First-principles data

Task: estimate the r2SCAN with HSE06 band edges result for a La_Ca center in garnet-type Ca3In2O12Si3 (under the most favorable growth conditions for the defect) (remark: further charges may be stable).
Answer: E_form at the VBM (q = +1) -3.08 eV and E_form at the VBM (q = -1) 7.86 eV

Q: What does DFT (r2SCAN) give for hexagonal La3O (lanthanum oxide) (P6_322)?
A: The B0 is 47 GPa.

Q: What does r2SCAN with HSE06 band edges give for a P_S center in tetragonal BiGa2S4 (bismuth gallium sulfide) (P4/nnc)?
A: The (0/-1) level relative to the valence band maximum is 0.91 eV and the (0/-1) level's depth below the conduction band minimum is 2.39 eV.

Task: estimate the DFT (r2SCAN) result for La5Si2C2 (Pbam).
Answer: theoretical energy gap 0.00 eV